First-principles data

With DFT (r2SCAN), we obtain for monoclinic Ag3ZnGa7 (#12) a nearest neighbours (Zn–Ga) of 2.43 Å, a nearest neighbours (Ag–Ga) of 2.51 Å and a nearest neighbours (Ga–Ga) of 2.56 Å.

Calculations on MgC2O4·2H2O (Fddd) with r²SCAN+rVV10 yield a formation energy of -1.48 eV/atom.

With HSE06 with spin–orbit coupling, we obtain for holes in rhombohedral Y3Mg2Sb3O14 (#166) a Seebeck coefficient at 600 K (doping 1e+18 per cm³) of 785 μV/K, a Seebeck coefficient at 600 K (doping 1e+19 per cm³) of 587 μV/K, a Seebeck coefficient at 600 K (doping 1e+20 per cm³) of 388 μV/K and a Seebeck coefficient at 600 K (doping 1e+21 per cm³) of 192 μV/K.

Calculations on cubic CuSn2S4 (#212) with r²SCAN+rVV10 yield a magnetic moment of 0.00 μB/atom.

Experimentally, MgTe (phase not stated) has a band gap of 3.49 eV. With DD-RSH-CAM with spin-orbit coupling, we obtain for cubic MgTe (#225) a calculated band gap of 0.97 eV.

Calculations on N incorporated on the O sublattice (N_{O}) in rhombohedral GaAlO3 (#155) (9e Wyckoff site, (x, y, z) = (0.71, 0, 0.5)) with r²SCAN with HSE06 band edges (remark: further charges may be stable) yield a transition level above valence band (0/-1) of 2.61 eV and a transition level below conduction band (0/-1) of 3.41 eV.

Calculations on orthorhombic CsRbSbF5 (#63) with DFT (r2SCAN) yield a hole mass (along c) of 5.6 m_e, a hole mass (along b) of 12 m_e and a hole mass (along a) of 24 m_e.

With r²SCAN+rVV10 with HSE06 band edges, we obtain for Mg vacancy in MgCdTe2 (Pmc21) (in the growth that favours it most) (remark: further charges may be stable) a formation energy with Fermi level at valence band top (charge +4) of 2.17 eV, a formation energy with Fermi level at valence band top (charge +3) of 1.58 eV, a formation energy with Fermi level at valence band top (charge +2) of 1.44 eV, a formation energy with Fermi level at valence band top (charge 0) of 2.15 eV, a formation energy with Fermi level at valence band top (charge -1) of 2.57 eV and a formation energy with Fermi level at valence band top (charge -2) of 3.71 eV.

With HISS+SOC, we obtain for Au4Pb (I4/m) (remark: doubtful: it relaxed to a cell whose proportions differ from the given one's by over 8%) a volume of 19.6 Å³/atom.

Calculations on Al4S4TeSe (Cm) with HSE06+D3(BJ) yield a volume of 21.0 Å³/atom.

With DFT (r2SCAN), we obtain for rhombohedral BaLaMg17 (#160) a mean Bader charge (Ba) of 1.03 e and a mean Bader charge (La) of 1.15 e.

Calculations on tetragonal Mg5AuIn (#123) with DFT (r2SCAN) yield a states at Fermi level with spin-orbit coupling of 0.31 per eV per atom.

Calculations on orthorhombic CaPdPt2O6 (021) (#65) (terminated by 2 O over O, from the bulk band edges) with DFT (r2SCAN) yield a surface ionization energy of 5.22 eV.

With DFT (r2SCAN), we obtain for orthorhombic ZrTi2N3 (#71) a nearest neighbours (Ti–N) of 2.10 Å and a nearest neighbours (Zr–N) of 2.19 Å.

Calculations on Hf2NbAg (P4/mmm) with DFT (r2SCAN) yield an interband ε2 (0.5 eV) of 55, an interband ε2 (0.75 eV) of 49, an interband ε2 (1 eV) of 46, an interband ε2 (1.25 eV) of 30, an interband ε2 (1.5 eV) of 21 and an interband ε2 (2 eV) of 15.

Calculations on Sr2Ag3Zn5 (P-4m2) with DFT (r2SCAN) yield a width of hyperbolic range of 0.00 eV and a mean interband ε2 from 800 to 2500 nm of 47.